Simulation summary

Tl5Au2Tc (P2_1/m, monoclinic)
functional: DFT (r2SCAN)
unit-cell volume (Z = 10): 2046 Å³